Calculated properties

Calculations on C13H16S5 (space group P21) with r²SCAN + SOC yield a hole-band spin splitting of 1 meV and a spin splitting of the conduction band of 0.00 meV. Calculations on trigonal BaInBi (space group P3m1, No. 156) with r²SCAN + SOC yield a hole-band spin splitting of 380 meV and a spin splitting of the conduction band of 160 meV. With r²SCAN + SOC, we obtain for tetragonal La5AuSe8 (space group I-4, No. 82) a hole-band spin splitting of 0.00 meV, a coefficient α of the SOC-induced valence-band spin splitting of 0.05 eV Å and a spin splitting of the conduction band of 0.00 meV. With r²SCAN + SOC, we obtain for trigonal CaPtV2O8 (space group P-3m1, No. 164) a hole-band spin splitting of 0.00 meV, a coefficient α of the SOC-induced valence-band spin splitting of 0.00 eV Å, a spin splitting of the conduction band of 0.00 meV and a conduction-band spin-splitting coefficient α of 0.00 eV Å. Calculations on pyrochlore Pt2In2O7 with r²SCAN + SOC yield a hole-band spin splitting of 0.00 meV, a coefficient α of the SOC-induced valence-band spin splitting of 0.00 eV Å, a spin splitting of the conduction band of 0.00 meV and a conduction-band spin-splitting coefficient α of 0.00 eV Å. Calculations on tetragonal Cs2TeI4Cl2 (space group I4/mmm, No. 139) with r²SCAN + SOC yield a hole-band spin splitting of 0.00 meV, a coefficient α of the SOC-induced valence-band spin splitting of 0.00 eV Å, a spin splitting of the conduction band of 0.00 meV and a conduction-band spin-splitting coefficient α of 0.00 eV Å. With r²SCAN + SOC, we obtain for orthorhombic NaLiTi3O7 (space group Fmmm, No. 69) a hole-band spin splitting of 0.00 meV, a coefficient α of the SOC-induced valence-band spin splitting of 0.00 eV Å, a spin splitting of the conduction band of 0.00 meV and a conduction-band spin-splitting coefficient α of 0.00 eV Å. With r²SCAN + SOC, we obtain for HgGa4As4S (space group R3m) a hole-band spin splitting of 1 meV, a coefficient α of the SOC-induced valence-band spin splitting of 0.06 eV Å, a spin splitting of the conduction band of 0.00 meV and a conduction-band spin-splitting coefficient α of 0.31 eV Å. With r²SCAN + SOC, we obtain for orthorhombic CaGaSb (space group Pnma, No. 62) a hole-band spin splitting of 0.00 meV, a coefficient α of the SOC-induced valence-band spin splitting of 0.00 eV Å, a spin splitting of the conduction band of 0.00 meV and a conduction-band spin-splitting coefficient α of 0.00 eV Å. With r²SCAN + SOC, we obtain for trigonal InGaF6 (space group P-31c, No. 163) a hole-band spin splitting of 0.00 meV, a coefficient α of the SOC-induced valence-band spin splitting of 0.00 eV Å, a spin splitting of the conduction band of 0.00 meV and a conduction-band spin-splitting coefficient α of 0.00 eV Å. With r²SCAN + SOC, we obtain for triclinic C16H2Br2F10N4 (space group P-1, No. 2) a hole-band spin splitting of 0.00 meV, a coefficient α of the SOC-induced valence-band spin splitting of 0.00 eV Å, a spin splitting of the conduction band of 0.00 meV and a conduction-band spin-splitting coefficient α of 0.00 eV Å. With r²SCAN + SOC, we obtain for La2AsH3 (space group C2/m) a hole-band spin splitting of 0.00 meV, a coefficient α of the SOC-induced valence-band spin splitting of 0.00 eV Å, a spin splitting of the conduction band of 0.00 meV and a conduction-band spin-splitting coefficient α of 0.00 eV Å.